Within PBEsol, NbTi3N4 in Pm-3m is found to have a softest optical mode frequency at q = 0 (negative if unstable) of 197.7 cm-1, an isotropically averaged linear thermal expansion coefficient (TEC) at 300 K of 6.936 ppm/K, a Grüneisen parameter at 300 K of 1.964, a C_P(T = 300 K) of 154.00 J/(mol K) and a S at 298.15 K of 139.60 J/(mol K).

Within PET-OMAD-S (machine-learned potential), Ir2Ru in Immm is found to have a softest optical mode frequency at q = 0 (negative if unstable) of 132.9 cm-1, an isotropically averaged linear thermal expansion coefficient (TEC) at 300 K of 6.287 ppm/K, a Grüneisen parameter at 300 K of 2.412, a C_P(T = 300 K) of 72.00 J/(mol K) and a S at 298.15 K of 97.32 J/(mol K).